r²SCAN predicts that Y4AgGa3 (space group P4/mmm) has an average atomic basin volume of yttrium from Bader analysis of 17.2 Å³, an average atomic basin volume of silver from Bader analysis of 28.2 Å³ and an average atomic basin volume of gallium from Bader analysis of 29.2 Å³. r2SCAN+rVV10 gives P₄S₁₀ (space group P-1, triclinic) an electron effective mass m* of 2.50 m0. HSE06 + SOC predicts that CB electrons in Cs₃PdH₅ (space group P4/mbm, tetragonal) has a Seebeck coefficient S at T = 300 K and doping concentration 1e+18 cm⁻³ of -555 uV/K, a Seebeck coefficient S at T = 300 K and doping concentration 1e+19 cm⁻³ of -357 uV/K, a Seebeck coefficient S at T = 300 K and doping concentration 1e+20 cm⁻³ of -169 uV/K and a Seebeck coefficient S at T = 300 K and doping concentration 1e+21 cm⁻³ of -56 uV/K. r²SCAN gives Zn3GaRhO6 (space group R3m) (at 300 K) a median group velocity v_g of the heat carriers in the most thermally resistive direction of 2.5 km s⁻¹ and a median lifetime of phonons carrying heat along the worst-conducting direction of 48 ps. r²SCAN gives Cu₂NiGeS₄ (space group C2, monoclinic) a C46 of -4.7 GPa. r²SCAN predicts that HfPdCuAl (space group F-43m, cubic) has a nearest-neighbour Hf–Cu distance of 2.72 Å, a nearest-neighbour Hf–Pd distance of 2.72 Å and a nearest-neighbour Pd–Al distance of 2.72 Å. r2SCAN+rVV10 predicts that CuIn₅Se₈ (space group C2, monoclinic) has an E_hull of 0.0 meV/atom, a cohesive energy of the solid of 3.42 eV per atom and a mass density of 5.49 g/cm³. GGA-PBEsol gives a slab cut parallel to the (101) plane of V₈Sn (film thickness ~12 Å, {310}-oriented with respect to the parent cubic axes) a DOS within ~0.2 eV of E_F of 1.155 states/eV per atom. r2SCAN+U predicts that CoMnTeO₆ (space group P4₂nm, tetragonal) has a magnitude of the Co spin magnetic moment with spin-orbit coupling of 2.52 μB, a magnitude of the Mn spin magnetic moment with spin-orbit coupling of 2.81 μB and a net spin magnetisation including spin-orbit coupling of 6.00 μB per formula unit. r2SCAN+rVV10 predicts that CaTiO₃(001)/SrTiO₃(110), lattice match 2 has a work of interfacial separation of 2.79 J/m², a shortest interatomic distance across the interface of 1.95 Å and an interface dipole of -0.278 eV. r²SCAN predicts that MgCu3Al9 (space group C2/m) has an Im ε_inter at ħω = 0.5 eV of 194, an Im ε_inter at ħω = 0.75 eV of 134, an Im ε_inter at ħω = 1 eV of 90, an Im ε_inter at ħω = 1.25 eV of 68, an Im ε_inter at ħω = 1.5 eV of 51 and an Im ε_inter at ħω = 2 eV of 33. r²SCAN predicts that Cu₂HgMnSe₄ (space group I-42m, tetragonal) has a volume of 23.1 A^3/atom. r2SCAN+rVV10 gives Sn2SeS3 (space group Pm) an E_hull of 6 meV/atom, a cohesive energy of the solid of 3.64 eV per atom, a mass density of 4.77 g/cm³ and a formation energy per atom including spin-orbit coupling of -0.490 eV per atom. r2SCAN+rVV10, from the optical spectrum gives Ti2NbBi (space group P4/mmm) a ħω_p (Drude) of 3.86 eV. r2SCAN+rVV10 predicts that Ni(111) on Si-ended La2SiO5(010) (X1 oxyorthosilicate structure) has an interlayer distance at the interface of 1.90 Å. r2SCAN+DMFT at 600 K with a fixed double counting predicts that Ni5Ge2 (space group P63cm) has a share of the density of states projected onto magnetic ions at the poorer gap edge in dynamical mean-field theory (0 if there is no gap or a wide band sets it) of 0.00 %.